Simulation summary

MgZr₃Zn₄(114) surface in I4/mmm, No. 139 | r²SCAN | work function 4.27 eV
Nb₆RhPd(110) surface in Pm3̄, No. 200, terminated by 2 Nb over 2 Nb and 2 Nb | r²SCAN | work function 3.78 eV
CuMg₃O₄(100) surface in Pm3̄m, No. 221, terminated by CuMgO₂ over Mg₂O₂ | r²SCAN | work function 4.31 eV
L12 NbZn3 in Pm-3m, (111) surface | PBEsol | work function 4.14 eV
Ce3Ni2Sn7 in Cmmm, (001) surface, ending in CeNi2Sn4 over Ce2Sn3 | r²SCAN | work function 4.21 eV
Ca₅Al₂Bi₆(120) surface in Pbam, No. 55 | r²SCAN | work function 3.74 eV
TiVMoPt(110) surface in F4̄3m, No. 216, 6.5 Å film | MS0 | work function 4.62 eV
Zr₃Al₂N(110) surface in P4₁32, No. 213 | r²SCAN | work function 3.82 eV
Sr3Ir4In4 in I-43m, (110) surface, ending in Ir over SrIr2In2 | r²SCAN | work function 3.86 eV
LaYCu₂Si₂(101̄2) surface in P3̄m1, No. 164, terminated by Si over Cu | r²SCAN | work function 3.29 eV
La4NiSi3 in Pmm2, (001) surface, ending in La over Si, Si, La and La | r²SCAN | work function 2.27 eV
Sc₅SbSe₅(201̄) surface in C2/m, No. 12, terminated by Sc₃SbSe₂ over Sc₂Se₃ | r²SCAN | work function 3.59 eV
zinc-blende GaBi in F-43m, (110) surface | r²SCAN+D4 | work function 4.13 eV
BaYS₂(101̄4) surface in R3̄m, No. 166 | r²SCAN | work function 1.75 eV
Hf₂Au₃, slab model of the (110) surface, about 7 Å thick, with Hg for the outermost Au | LDA | work function 4.48 eV
ScTiFe₄(111) surface in F4̄3m, No. 216, terminated by Sc over 3 Fe | r²SCAN | work function 2.53 eV